DFT results

Within r2SCAN, BaZn$_{2}$(PO$_{4}$)$_{2}$ [P2$_{1}$/c] (at 300 kelvin) is found to have a third-order force as a percentage of the second-order force for classical thermal displacements of 14.
Within r2SCAN, paracelsian (barium aluminosilicate) (at 300 kelvin) is found to have a third-order force as a percentage of the second-order force for classical thermal displacements of 13, a four-phonon percentage of the total scattering rate of heat-carrying phonons of 8 and a Wigner coherence term as a percentage of total κ$_{L}$ of 13.